Computed values

aluminum molybdenum nitride AlMo4N5 (I-4, no. 82) by r2SCAN meta-GGA -> unit cell volume (20 atoms) 196.4 Å³
magnesium selenide MgSe2 (P63/mmc, no. 194) by rSCAN -> unit cell volume 148.0 Å³, number of atoms in the cell 6
MgTiRh (P4/nmm) by r2SCAN meta-GGA -> unit cell volume (6 atoms) 97.26 Å³
Mg3Pd6Ag2Au (C2/m) by DFT (PBEsol) -> unit cell volume (Z = 2) 371.7 Å³
AsOF (P21) by r²SCAN+rVV10 -> unit-cell volume (Z = 2) 95.76 Å³, volume per atom 15.96 Å³
palladium tin germanide Pd2SnGe (P21/m, no. 11) by r2SCAN meta-GGA -> cell volume 143.2 Å³, number of atoms in the cell 8
Ni43Au14Al2 (P-3) by r2SCAN meta-GGA -> cell volume (Z = 1) 729.2 Å³
Mg2SiGeP4 (I-4) by HSE06 hybrid DFT -> volume of the unit cell 341.2 Å³, number of formula units Z 2
BAlAs2 (P3m1, no. 156) by r²SCAN+D3(BJ)-ATM -> unit cell volume (12 atoms) 215.7 Å³
Ta-Rh compound TaRh3 (R-3m, no. 166) by PET-MAD-S 1.6 (machine-learned potential) -> volume of the conventional unit cell (hexagonal axes) 520.9 Å³, number of formula units Z 9, volume per atom 14.47 Å³
AsH (Ama2, no. 40) by PET-OMat-S+D3(BJ) (machine-learned potential) (remark: doubtful: it relaxed to a cell whose proportions differ from the given one's by over 8%) -> unit-cell volume (Z = 4) 124.8 Å³, volume per atom 15.59 Å³
sodium gallium iodide NaGa5I6 (C2/m, no. 12) by r²SCAN+rVV10 -> volume of the unit cell (24 atoms) 821.0 Å³
Nb-Fe-Ir compound Nb2FeIr3 (Cmmm, no. 65) by PET-OMat-S (machine-learned potential) -> cell volume V 179.5 Å³, number of formula units Z 2
Sc-Cu-Ga compound Sc2CuGa8 (P4/mmm, no. 123) by r2SCAN meta-GGA -> unit-cell volume 184.0 Å³, number of atoms in the cell 11
strontium zinc silicide Sr4ZnSi7 (P3m1, no. 156) by r2SCAN meta-GGA -> unit cell volume (12 atoms) 280.1 Å³, volume per atom 23.34 Å³
gold tin antimonide AuSn2Sb (R-3m, no. 166) by AM05 -> volume of the conventional unit cell (hexagonal axes) 300.9 Å³, number of atoms in the cell 12, volume per atom 25.08 Å³
Ba2AuO2F (R-3m, no. 166) by DFT (PBEsol) -> cell volume V (hexagonal axes, Z = 3) 393.8 Å³, volume per atom 21.88 Å³
CsHF3 (P21/c, no. 14) by r2SCAN meta-GGA -> cell volume V (20 atoms) 381.2 Å³
Ag2HfBr4Cl2 (C2/m) by DFT-LDA -> volume of the conventional unit cell (18 atoms) 455.7 Å³, volume per atom 25.32 Å³
zirconium tin oxide ZrSnO4 (P212121, no. 19) by MACE-MPA-0 (machine-learned potential) -> unit cell volume (24 atoms) 278.3 Å³
MgCuAu2 (P4/mmm) by r2SCAN meta-GGA -> volume of the conventional unit cell (4 atoms) 63.56 Å³
barium lead sulfide Ba3PbS (Pnma, no. 62) by DFT (PBE) -> unit cell volume (20 atoms) 855.2 Å³
NiBi2F8 (C2/m) by r²SCAN+rVV10 (remark: not the ground state) -> cell volume V (Z = 2) 277.5 Å³, volume per atom 12.61 Å³
copper indium tin sulfide Cu7In8SnS16 (I-4, no. 82) by r²SCANh -> unit cell volume 1424 Å³, number of formula units Z 2